Simulation summary

| crystal | symmetry | system | functional | isochoric heat capacity at 298 K from r2SCAN harmonic lattice dynamics [J/(mol K)] |
|---|---|---|---|---|
| hexagonal LaRh6Si4 | P-6m2, #187 | - | r²SCAN, harmonic, at constant volume | 248 |
| cubic H2Mo | Fm-3m, #225 | - | r²SCAN, harmonic, at constant volume | 28.8 |
| BaPa2O6 | P63/mmc | - | r²SCAN, harmonic, at constant volume | 183.6 |
| rhombohedral BSnTi2 | R-3m, #166 | - | r²SCAN, harmonic, at constant volume | 81.2 |
| cubic Cs2I6Zr | - | element: Cs | r²SCAN+rVV10, harmonic, at constant volume | 221.4 |
| Sr2AlSbO6 | C2/m | element: Sb | r²SCAN, harmonic, at constant volume | 193 |
| NbAu2 | P6/mmm | element: Au | r²SCAN, harmonic, at constant volume | 72.3 |
| KSrAs | P63/mmc | element: Sr | r²SCAN, harmonic, at constant volume | 72.9 |